compound & symmetry & case & method & remark & result \\
\hline
barium terbium sulfide BaTb2S4 & Pnma & N replacing S, 4c site (0.08, 0.25, 0.58), most favorable growth conditions for this defect & r2SCAN+rVV10 with HSE06 band edges & further charges may be stable & formation energy with Fermi level at valence band top (charge +2) 1.11 eV; formation energy with Fermi level at valence band top (charge +1) 1.76 eV; formation energy with Fermi level at valence band top (charge 0) 2.40 eV; formation energy with Fermi level at valence band top (charge -1) 2.99 eV \\
Ca11Al14O32 & C2 & Cl on O's site, site 4c at 0.22 0.3 0.63, in the growth that favours it most & r2SCAN with HSE06 band edges & further charges may be stable & formation energy with Fermi level at valence band top (charge +1) -2.37 eV; formation energy with Fermi level at valence band top (charge 0) 1.77 eV; formation energy with Fermi level at valence band top (charge -1) 5.84 eV \\
titanium tin oxide TiSn9O20 & C2/m & O vacancy, Wyckoff 4i, x = 0.06, y = 0, z = 0.25, growth conditions giving the defect its lowest formation energy & r2SCAN with HSE06 band edges & - & formation energy with Fermi level at valence band top (charge +2) -3.36 eV; formation energy with Fermi level at valence band top (charge 0) 1.79 eV \\
Ca4AsPO & I4mm & La replacing Ca, lattice site 2a (0 0 0.35), growth environment most favourable for its incorporation & r2SCAN with HSE06 band edges & - & formation energy with Fermi level at valence band top (charge +1) -1.30 eV; formation energy with Fermi level at valence band top (charge 0) 0.72 eV \\
Rb2In2Te6O16 & P-1 & O vacancy, Wyckoff 2i, x = 0.27, y = 0.89, z = 0.15, growth conditions giving the defect its lowest formation energy & r2SCAN with HSE06 band edges & further charges may be stable & formation energy with Fermi level at valence band top (charge +2) -2.54 eV; formation energy with Fermi level at valence band top (charge +1) -0.66 eV; formation energy with Fermi level at valence band top (charge 0) 1.56 eV \\
gallium aluminum oxide GaAl7O12 & R-3 & antisite Al on the Ga sublattice, in the growth limit that most favours this defect & r2SCAN with HSE06 band edges & further charges may be stable; Its formation energy is below zero at every Fermi level, so either the crystal takes up this defect in bulk, or a competing phase that would limit it isn't listed & formation energy with Fermi level at valence band top (charge 0) -0.22 eV \\
cadmium palladium fluoride CdPdF6 & R-3 & antisite Cd on the Pd sublattice, in the growth limit that most favours this defect & r2SCAN with HSE06 band edges & - & formation energy with Fermi level at valence band top (charge -2) 8.49 eV \\
1T-HfS2 & P-3m1 & W on Hf's site, in the growth that favours it most & r2SCAN+rVV10 with HSE06 band edges & - & formation energy with Fermi level at valence band top (charge 0) 2.00 eV; formation energy with Fermi level at valence band top (charge -1) 3.13 eV \\